{"compound": "CaLa2O4", "space_group": "Cmce", "method": "HSE06", "cell volume (Z = 4) [Å³]": 464.8}
{"compound": "cubic perovskite CsCaF3", "method": "WC", "cell volume (5 atoms) [Å³]": 90.57}
{"compound": "ordered Al0.2Ga0.8Sb0.6As0.4", "space_group": "No. 160", "method": "PET-OMat-S (machine-learned potential)", "cell volume (hexagonal axes, 30 atoms) [Å³]": 827.7, "volume per atom [Å³]": 27.59}
{"compound": "SnCdSeTe", "space_group": "P4mm", "method": "r²SCAN", "cell volume [Å³]": 113.1, "number of atoms in the cell": 4}
{"compound": "Ca2FeO2F2", "space_group": "No. 139", "method": "HSE03", "cell volume [Å³]": 183.3, "number of atoms in the cell": 14, "volume per atom [Å³]": 13.09}
{"compound": "CuGaSnSe4", "space_group": "No. 82", "method": "HSE06", "cell volume (14 atoms) [Å³]": 355.7}
{"compound": "RhSi2", "space_group": "No. 225", "method": "PBEsol", "cell volume [Å³]": 178.9, "number of formula units Z": 4, "volume per atom [Å³]": 14.91}
{"compound": "L12 FePt3", "method": "PET-OMat-S (machine-learned potential)", "remark": "not the ground state", "cell volume (4 atoms) [Å³]": 59.62, "volume per atom [Å³]": 14.91}
{"compound": "ScHfCo2", "space_group": "Fm-3m", "method": "PBE", "cell volume (Z = 4) [Å³]": 248.7, "volume per atom [Å³]": 15.55}
{"compound": "Ti8Tl4CN3", "space_group": "No. 164", "method": "r²SCAN", "cell volume (16 atoms) [Å³]": 237.6}
{"compound": "Zn3GeO5", "space_group": "No. 14", "method": "r²SCAN", "cell volume (36 atoms) [Å³]": 469.4}
{"compound": "Cd6SeSTe4", "space_group": "No. 143", "method": "PBE+D3(BJ)", "cell volume [Å³]": 385.5, "number of formula units Z": 1}